Computed values

r²SCAN predicts that O2 Sb1 Sc2 (I4/mmm) has an electronic density of states near the Fermi level (within about 0.2 eV) of 0.114 states/eV per atom.

LDA gives YCrNi6 (P4/mmm) an electronic density of states near the Fermi level (within about 0.2 eV) of 0.725 states/eV per atom, a spin polarisation in the vicinity of the Fermi level of 82.84 %, a G_VRH of 82.21 GPa, a VRH Young's modulus of 215.7 GPa, a c11 of 287.0 GPa and a c12 of 137.7 GPa.

PBEsol+SOC gives NbRh2Cu (P4/mmm) an electronic density of states near the Fermi level (within about 0.2 eV) of 0.243 states/eV per atom and an average Fermi velocity of 4.831 10⁵ m/s.

HSE06 gives Ga4 In3 Pt1 Sr2 (P-4m2) (remark: doubtful) an electronic density of states near the Fermi level (within about 0.2 eV) of 0.289 states/eV per atom.

r²SCAN predicts that Cd3 Fe2 Y4 (P2/m) has an electronic density of states near the Fermi level (within about 0.2 eV) of 0.692 states/eV per atom, a spin polarisation in the vicinity of the Fermi level of -11.00 %, a G_VRH of 27.27 GPa, a VRH Young's modulus of 70.71 GPa, a largest local spin magnetic moment μ_spin of 2.328 μB and a Poisson's ratio (Voigt–Reuss–Hill average) of 0.296.

AM05 predicts that C1 Ti2 (P-3m1) (cell parameters taken from CV2) has an electronic density of states near the Fermi level (within about 0.2 eV) of 0.565 states/eV per atom and an average Fermi velocity of 2.998 10⁵ m/s.

PBEsol predicts that L10 NbIr (uniaxial strain ε = -1% along [001]) has an electronic density of states near the Fermi level (within about 0.2 eV) of 0.790 states/eV per atom, an average Fermi velocity of 6.280 10⁵ m/s and a uniaxial stress σ (positive in tension) of -3.530 GPa.

r²SCAN gives Cr1 Rh2 Te4 (C2/m) ((100) plane strained biaxially by -1%) an electronic density of states near the Fermi level (within about 0.2 eV) of 0.447 states/eV per atom, a spin polarisation in the vicinity of the Fermi level of 9.75 % and a largest local spin magnetic moment μ_spin of 3.431 μB.

TM predicts that Co1 Ni5 (P-62m) ((0001) plane strained biaxially by +2%) has an electronic density of states near the Fermi level (within about 0.2 eV) of 1.528 states/eV per atom, a spin polarisation in the vicinity of the Fermi level of -79.47 % and a largest local spin magnetic moment μ_spin of 1.880 μB.

r2SCAN+D3(BJ) gives Cu1 O2 Sr1 (Cmcm) an electronic density of states near the Fermi level (within about 0.2 eV) of 0.167 states/eV per atom.

mBEEF gives Pt1 Si2 Zr2 (Immm) an electronic density of states near the Fermi level (within about 0.2 eV) of 0.525 states/eV per atom.

AM05 gives Nb5 Ni1 Rh1 V1 (Pmm2) an electronic density of states near the Fermi level (within about 0.2 eV) of 0.905 states/eV per atom.

rSCAN predicts that Co3 Ge2 Te2 (R-3m) has an electronic density of states near the Fermi level (within about 0.2 eV) of 0.571 states/eV per atom, a spin polarisation in the vicinity of the Fermi level of -41.41 % and a largest local spin magnetic moment μ_spin of 1.442 μB.

PBEsol predicts that Co1 Ir1 Sc1 Sn1 (F-43m) has an electronic density of states near the Fermi level (within about 0.2 eV) of 0.329 states/eV per atom, an average Fermi velocity of 4.837 10⁵ m/s, a spin polarisation in the vicinity of the Fermi level of 78.98 %, a G_VRH of 72.29 GPa, a VRH Young's modulus of 190.7 GPa and a c11 of 238.2 GPa.

PBEsol gives In4N2PAs (Pm) (+6.75% shear strain between [010] and [001]) an electronic density of states near the Fermi level (within about 0.2 eV) of 0.145 states/eV per atom, an E(ε) − E(0) of 8.491 meV atom⁻¹ and a shear stress of 1.860 GPa.

PBEsol gives Mg2Pd2Al (Immm) (+1.5% uniaxial strain along [001]) an electronic density of states near the Fermi level (within about 0.2 eV) of 0.380 states/eV per atom, an E(ε) − E(0) of 0.947 meV atom⁻¹ and a uniaxial stress σ (positive in tension) of 1.242 GPa.